We ran r²SCAN with HSE06 band edges on a missing Mo atom (v_Mo) in monoclinic Bi3InMo2O12 in C2/c (remark: further charges may be stable) and found that its ZPL (e⁻ capture at q = +1) is 2.09 eV and its classical CC-diagram barrier to nonradiative electron trapping by a defect of charge +1 is 0.01 eV.
When Cl on S's site in marcasite FeS2 in Pnnm is calculated with r²SCAN with HSE06 band edges, the zero-phonon line for hole capture in charge state 0 is 1.14 eV, the relaxation energy E_rel (hole capture, initial charge 0) is 0.16 eV, the avg. phonon energy (h⁺ capture at q = 0) is 39 meV, the Huang–Rhys factor (lower bound) for hole capture in the 0 charge state is 4.1, the ΔEb (classical, nonradiative hole capture, q = 0) is 1.50 eV and the emission peak energy for radiative hole capture in charge state 0 is 0.98 eV.
When antisite Ti on the Pb sublattice (Ti_Pb) in tetragonal PbTiO3 is calculated with HSE06 (remark: further charges may be stable), the ZPL (e⁻ capture at q = +2) is 1.60 eV, the relaxation energy for electron capture in charge state +2 is 0.91 eV, the ⟨ħω⟩ (e⁻ capture, initial q = +2) is 80 meV, the lower limit on the Huang–Rhys factor for electron capture by a center of charge +2 is 11.3, the classical CC-diagram barrier to nonradiative electron trapping by a defect of charge +2 is 0.13 eV and the vertical emission energy for radiative electron capture by the +2 state is 0.70 eV.
We ran r²SCAN with HSE06 band edges on Na on Ba's site in orthorhombic BaF2 in Pnma (remark: further charges may be stable) and found that its ZPL (e⁻ capture at q = 0) is 6.74 eV, its relaxation energy for electron capture in charge state 0 is 2.78 eV, its ⟨ħω⟩ (e⁻ capture, initial q = 0) is 47 meV, its lower limit on the Huang–Rhys factor for electron capture by a center of charge 0 is 58.9, its classical CC-diagram barrier to nonradiative electron trapping by a defect of charge 0 is 1.42 eV and its vertical emission energy for radiative electron capture by the 0 state is 3.97 eV.